Computed values

Q: What does DFT-r2SCAN give for Sr2CuWO6 (I4/m) (at 300 K)?
A: The 50% thermal conductivity accumulation frequency is 66 1/cm and the 90% thermal conductivity accumulation frequency is 332 1/cm.

Task: estimate the r²SCAN+U result for K2MnU3O11 (R-3c, rhombohedral) (T = 600 K).
Answer: 50% thermal conductivity accumulation frequency 54 1/cm and 90% thermal conductivity accumulation frequency 669 1/cm

Task: estimate the r²SCAN+rVV10 result for Ba4SbAsO (I4mm, tetragonal) (T = 300 K).
Answer: 50% thermal conductivity accumulation frequency 29 1/cm and 90% thermal conductivity accumulation frequency 262 1/cm

Task: estimate the r²SCAN+rVV10 result for rhombohedral BS (T = 300 K).
Answer: 50% thermal conductivity accumulation frequency 152 1/cm and 90% thermal conductivity accumulation frequency 280 1/cm

Q: What does r²SCAN+U give for Co2Pt2O7 (Fd-3m, cubic) (T = 300 K)?
A: The 50% thermal conductivity accumulation frequency is 73 1/cm and the 90% thermal conductivity accumulation frequency is 193 1/cm.

Q: What does r²SCAN+rVV10 give for Ba2SrIn2As4 (C2/m, monoclinic) (T = 600 K)?
A: The 50% thermal conductivity accumulation frequency is 36 1/cm and the 90% thermal conductivity accumulation frequency is 90 1/cm.

Q: What does DFT-r2SCAN give for SmSnF7 (P21/c) (at 300 K)?
A: The 50% thermal conductivity accumulation frequency is 38 1/cm and the 90% thermal conductivity accumulation frequency is 117 1/cm.

Q: What does r²SCAN+U give for Ba5Y8Mn4O21 (I4/m) (at 600 K)?
A: The 50% thermal conductivity accumulation frequency is 47 1/cm and the 90% thermal conductivity accumulation frequency is 225 1/cm.

Task: estimate the r²SCAN+U result for InAlVF6 (P312, trigonal) (T = 300 K).
Answer: 50% thermal conductivity accumulation frequency 105 1/cm and 90% thermal conductivity accumulation frequency 296 1/cm

Task: estimate the DFT-r2SCAN result for AgBS2 (I-42d) (at 300 K).
Answer: 50% thermal conductivity accumulation frequency 54 1/cm and 90% thermal conductivity accumulation frequency 317 1/cm

Task: estimate the DFT-r2SCAN result for CaV2O6 (C2/m, monoclinic) (T = 300 K).
Answer: 50% thermal conductivity accumulation frequency 112 1/cm and 90% thermal conductivity accumulation frequency 515 1/cm

Task: estimate the DFT-r2SCAN result for perovskite NaSbO3 (Pnma, orthorhombic) (T = 300 K).
Answer: 50% thermal conductivity accumulation frequency 89 1/cm and 90% thermal conductivity accumulation frequency 266 1/cm

Q: What does DFT-r2SCAN give for TmTaO4 (P2/c, monoclinic) (T = 600 K)?
A: The 50% thermal conductivity accumulation frequency is 70 1/cm and the 90% thermal conductivity accumulation frequency is 427 1/cm.

Q: What does DFT-r2SCAN give for Cu2AlBS4 (I-4, tetragonal) (T = 300 K)?
A: The 50% thermal conductivity accumulation frequency is 42 1/cm and the 90% thermal conductivity accumulation frequency is 76 1/cm.

Q: What does DFT-r2SCAN give for beta-Zr2O(PO4)2 (T = 300 K)?
A: The 50% thermal conductivity accumulation frequency is 75 1/cm and the 90% thermal conductivity accumulation frequency is 217 1/cm.

Task: estimate the r²SCAN+rVV10 result for Sr(H2PO2)2 (C2/c, monoclinic) (T = 300 K).
Answer: 50% thermal conductivity accumulation frequency 55 1/cm and 90% thermal conductivity accumulation frequency 130 1/cm

Task: estimate the r²SCAN+rVV10 result for Ba2SiSe4 (P21/m, monoclinic) (T = 300 K).
Answer: 50% thermal conductivity accumulation frequency 29 1/cm and 90% thermal conductivity accumulation frequency 106 1/cm

Q: What does DFT-r2SCAN give for scheelite-type SrMoO4 (I41/a, tetragonal) (T = 300 K)?
A: The 50% thermal conductivity accumulation frequency is 65 1/cm and the 90% thermal conductivity accumulation frequency is 192 1/cm.

Q: What does r²SCAN+U+rVV10 give for RbMn2Cl5 (Cmcm) (at 300 K)?
A: The 50% thermal conductivity accumulation frequency is 35 1/cm and the 90% thermal conductivity accumulation frequency is 112 1/cm.

Q: What does DFT-r2SCAN give for Ca3BN3 (P63/m, hexagonal) (T = 300 K)?
A: The 50% thermal conductivity accumulation frequency is 84 1/cm and the 90% thermal conductivity accumulation frequency is 233 1/cm.

Q: What does DFT-r2SCAN give for RhPS (P213, cubic) (T = 300 K)?
A: The 50% thermal conductivity accumulation frequency is 99 1/cm and the 90% thermal conductivity accumulation frequency is 186 1/cm.

Task: estimate the DFT-r2SCAN result for GeO (P212121) (at 300 K).
Answer: 50% thermal conductivity accumulation frequency 45 1/cm and 90% thermal conductivity accumulation frequency 153 1/cm

Task: estimate the DFT-r2SCAN result for Ba2Cu3O5 (Cmmm, orthorhombic) (T = 300 K).
Answer: 50% thermal conductivity accumulation frequency 58 1/cm and 90% thermal conductivity accumulation frequency 221 1/cm

Q: What does DFT-r2SCAN give for Sc7BCl12 (R3) (at 600 K)?
A: The 50% thermal conductivity accumulation frequency is 45 1/cm and the 90% thermal conductivity accumulation frequency is 100 1/cm.